Simulation summary

Task: estimate the OFR2 result for beta-GaS.
Answer: unit-cell volume 175.8 Å³ and number of atoms in the cell 8

Q: What does BLYP give for Mg2Au2Ga in Immm (remark: doubtful: it relaxed to a cell whose proportions differ from the given one's by over 8%)?
A: The conventional cell volume is 206.4 Å³, the number of atoms in the cell is 10 and the volume per atom is 20.64 Å³.